Calculated properties

According to DFT-r2SCAN, Ac$_{4}$FeOS$_{6}$ [Cm, #8] has an energy above hull of 8 meV/atom, a cohesive energy of 5.66 eV/atom, a density of 6.49 g/cm³ and a formation energy with spin-orbit coupling of -2.381 eV/atom. According to DFT-r2SCAN, Rh$_{8}$GeSb$_{2}$ [Immm, #71] has a nearest neighbours (Rh–Ge) of 2.55 Å, a nearest neighbours (Rh–Rh) of 2.63 Å and a nearest neighbours (Rh–Sb) of 2.71 Å. According to AM05, NiAg [R-3m] has a volume of 13.6 Å³/atom. At the DFT-r2SCAN level, Sr$_{2}$Pd$_{3}$O$_{8}$ [R-3m, #166] shows an energy above hull of 20 meV/atom, a cohesive energy of 4.34 eV/atom and a density of 5.69 g/cm³. According to r2SCAN+rVV10 with HSE06 band edges, H at an interstitial site in Nb$_{3}$TeI$_{7}$ [P3m1, #156] has a zero phonon line (hole capture at charge 0) of 0.59 eV, a relaxation energy (hole capture at charge 0) of 0.13 eV, an emission peak if radiative (hole capture at charge 0) of 0.46 eV and an emission width at 300 K (hole capture at charge 0) of 0.21 eV. At the r2SCAN+D4 level, a Sb-for-Te substitution (3-fold site) in BiTeO$_{4}$ [P1, #1] (1 in every 8 substituted) shows a net spin moment of the cell of 1 μB and a largest spin moment on one atom of 0.143 μB. At the DFT-r2SCAN level, V14FeRu [P4/mmm] shows a Curie Weiss temperature of -20 K. At the DFT-r2SCAN level, the (010) surface of Ti4InN [Cmcm] (ending in half a plane of Ti over TiInN) shows a work function of 3.17 eV. At the DFT-HSE06 level, AgRbSn$_{2}$O$_{3}$ [R-3m, #166] shows a volume of 20.6 Å³/atom. At the DFT-r2SCAN level, Th$_{3}$Ni$_{4}$Si$_{4}$ [Immm, #71] shows an interband ε2 (0.5 eV) of 53, an interband ε2 (0.75 eV) of 38, an interband ε2 (1 eV) of 29, an interband ε2 (1.25 eV) of 25, an interband ε2 (1.5 eV) of 19 and an interband ε2 (2 eV) of 17. According to DFT-PBEsol, SbNO [Cc] has a bulk modulus of 19 GPa. According to DFT-r2SCAN, Tc$_{3}$Ru [P6$_{3}$/mmc, #194] has a plasma frequency of 7.34 eV, a rms Fermi velocity of 5.86 ×10⁵ m/s, a resistivity times mean free path of 5.68 ×10⁻¹⁶ Ω m², a lowest plasma frequency of 6.56 eV, a highest plasma frequency of 8.70 eV and a resistivity times mean free path along best axis of 4.10 ×10⁻¹⁶ Ω m². At the DFT-r2SCAN level, SrPtCuAs$_{2}$ [P4/nmm, #129] shows a states at Fermi level with spin-orbit coupling of 0.26 per eV per atom. According to DFT-PBEsol, TiZrInGa [P4mm, #99] has a density of states within about 0.2 eV of the Fermi level of 0.735 states/eV per atom, a mean Fermi velocity of 3.490 10⁵ m/s, a shear modulus (Hill average) of 60.12 GPa, a Young's modulus (Hill average) of 153.1 GPa, an elastic constant C11 of 186.3 GPa and an elastic constant C12 of 71.90 GPa. At the DFT-HSE06 level, a vacancy of Hf next to interstitial H in monoclinic HfO2 [P21/c] (remark: the host may rearrange around v_Hf–H_i(0)) shows a transition level above valence band (0/-1) of 1.73 eV and a transition level below conduction band (0/-1) of 3.95 eV. According to DFT-PBEsol, Ga$_{12}$Te$_{5}$SeS$_{4}$ [P2/m, #10] has a volume of 21.3 Å³/atom. At the optB88-vdW level, Pb$_{3}$Zn$_{2}$Te$_{5}$ [R3m, #160] shows a volume of 35.0 Å³/atom. According to DFT-r2SCAN, the Al–As antisite pair in cubic AlAs (charge: 0) has an energy to exchange two nearby atoms of 4.67 eV. At the DFT-HSE06 level, a vacancy–Sn defect pair ($\mathrm{Va_{Ga}}$–$\mathrm{Sn_{Ga}}$) in α-GaN shows a binding energy (positive if they attract) (Sn_Ga(+1) + v_Ga(0) → Sn_Ga–v_Ga(+1)) of 0.33 eV, a binding energy (positive if they attract) (Sn_Ga(+1) + v_Ga(-1) → Sn_Ga–v_Ga(0)) of 0.87 eV, a binding energy (positive if they attract) (Sn_Ga(+1) + v_Ga(-2) → Sn_Ga–v_Ga(-1)) of 1.17 eV and a binding energy (positive if they attract) (Sn_Ga(+1) + v_Ga(-3) → Sn_Ga–v_Ga(-2)) of 1.47 eV. At the r2SCAN+rVV10 level, F-43m ScPtSb(100) on Pm-3m SrTiO3(100), fit 2 shows a work of separation of 1.18 J/m², a shortest distance across of 2.05 Å and an interface dipole of 0.400 eV. At the DFT-r2SCAN level, ScZn$_{5}$ [F-43m, #216] (constrained to the ScCu$_{5}$ lattice) shows a lowest optical phonon at the zone centre (negative if imaginary) of 94.18 cm⁻¹. At the r2SCAN with hybrid band edges level, amorphous Tm0.7B0.3O1.5 on 4H-SiC (remark: a learned potential made the glass; 4f levels left out) shows a hole barrier of 2.368 eV. At the DFT-r2SCAN level, MnCoPt$_{3}$ [Cmcm, #63] shows a states at Fermi level with spin-orbit coupling of 0.56 per eV per atom and a cohesive energy with spin-orbit coupling of 5.03 eV/atom. According to r2SCAN with HSE06 band edges, antisite Ge on the Ca sublattice in CaGeO$_{3}$ [P-1, #2] (Wyckoff position 2i (0.07, 0.43, 0.17), at the chemical potential limit that most favours the defect) (remark: further charges may be stable) has a formation energy with Fermi level at valence band top (charge +2) of -4.95 eV, a formation energy with Fermi level at valence band top (charge +1) of -1.15 eV and a formation energy with Fermi level at valence band top (charge 0) of 1.67 eV.